First-principles data

[r2SCAN+rVV10] C7H7NO6Sr (space group P-1, triclinic): Bader volume averaged over Sr sites = 16.8 Å³, Bader volume averaged over C sites = 8.7 Å³, Bader volume averaged over O sites = 16.9 Å³, Bader volume averaged over N sites = 15.7 Å³, Bader volume averaged over H sites = 3.3 Å³
[r2SCAN] Ba2Au4ZnGe3 (space group P-4m2, tetragonal), neutral Zn antisite on the Au site (site 2 of 3), 30-atom cell, from the pure elements: energy of formation = 0.2 eV
[r2SCAN+U] CuFe5O8 (space group F-43m, cubic): phonon free energy at 50 K = 63 meV per atom, phonon free energy at 100 K = 62 meV per atom, phonon free energy at 200 K = 54 meV per atom, phonon free energy at 298 K = 39 meV per atom, phonon free energy at 600 K = -46 meV per atom, phonon free energy at 1000 K = -214 meV per atom
[r2SCAN shifted to the HSE06 gap] Tl3Al13S21 (space group Cm, monoclinic): zero-frequency electronic refractive index = 2.18, electronic dielectric constant = 4.75, n at 589 nm = 2.26, optical anisotropy Δn in the long-wavelength limit = 0.012, birefringence at 589 nm = 0.014, νd = 21
[r2SCAN+rVV10] Ta3Bi5 (space group P4/mmm, tetragonal): D_calc = 11.69 g/cc, energy above the convex hull of competing phases = 84 meV per atom, cohesive energy = 4.64 eV atom⁻¹, D(EF) = 0.56 per eV per atom
[HSE06 + spin-orbit coupling] HfPtSi (space group Pnma, orthorhombic): intrinsic thermopower at 300 K = -10 μV K⁻¹, intrinsic thermopower at 600 K = -13 μV K⁻¹, intrinsic thermopower at 900 K = -19 μV K⁻¹
[r2SCAN] LaRu4P3 (space group P4/mmm): ε1 at 633 nm = 4.1, imaginary part of the relative permittivity at 633 nm = 13
[r2SCAN] cubic yttria, complex of interstitial O and interstitial O (remark: O_i–O_i(-4) is lower with its parts further apart): metastable (3-/4-) level relative to the valence band maximum = 1.84 eV